With DFT-LDA, we obtain for tetragonal RbCs₂NbO₄ (space group No. 121) a hole eff. mass (directional harmonic avg.) of 1.959 mₑ.